Task: estimate the DFT-r2SCAN result for Na2LiNbO4 (P2/c).
Answer: high-frequency dielectric constant 3.42, frequency of the lowest-lying optic mode at the zone centre 116 cm⁻¹, ω_max(Γ) with LO–TO splitting 804 cm⁻¹, lowest polar phonon frequency 139 cm⁻¹ and static birefringence Δn(0) 2.06

Q: What does DFT-r2SCAN give for CaSnO3 (Pnma)?
A: The high-frequency dielectric constant is 3.94, the frequency of the lowest-lying optic mode at the zone centre is 103 cm⁻¹, the ω_max(Γ) with LO–TO splitting is 726 cm⁻¹ and the mean wavenumber of the polar vibrational modes is 186 cm⁻¹.

Q: What does DFT-r2SCAN give for Na3AlF6 (P-31c, #163)?
A: The high-frequency dielectric constant is 1.76.

Q: What does DFT-r2SCAN give for ordered Rb1.25Na1.75LuF6 (P1, #1)?
A: The high-frequency dielectric constant is 2.02, the frequency of the lowest-lying optic mode at the zone centre is 31 cm⁻¹ and the ω_max(Γ) with LO–TO splitting is 524 cm⁻¹.

Q: What does DFT-r2SCAN give for YAlSe3 (C2/m, #12)?
A: The high-frequency dielectric constant is 5.94, the min. optical phonon freq. is 34 cm⁻¹, the ω_max(Γ) with LO–TO splitting is 415 cm⁻¹, the summed width of the hyperbolic frequency windows is 187 cm⁻¹ and the lowest polar phonon frequency is 34 cm⁻¹.

Q: What does DFT-r2SCAN give for Cd(SeCN)2 (P21/c, #14)?
A: The high-frequency dielectric constant is 3.85, the frequency of the lowest-lying optic mode at the zone centre is 26 cm⁻¹ and the ω_max(Γ) with LO–TO splitting is 2194 cm⁻¹.

Task: estimate the DFT-r2SCAN result for AcBO3 (R3m).
Answer: high-frequency dielectric constant 3.48, frequency of the lowest-lying optic mode at the zone centre 150 cm⁻¹, ω_max(Γ) with LO–TO splitting 1375 cm⁻¹ and mean wavenumber of the polar vibrational modes 187 cm⁻¹

Task: estimate the DFT-r2SCAN result for Na2LiAlF6 (R-3, #148).
Answer: high-frequency dielectric constant 1.90, min. optical phonon freq. -28 cm⁻¹ and ω_max(Γ) with LO–TO splitting 703 cm⁻¹